Simulation summary

When PdCuZn<sub>3</sub> [Pnma, #62] is calculated with r2SCAN meta-GGA, the mean atomic volume is 13.4 Å³ per atom.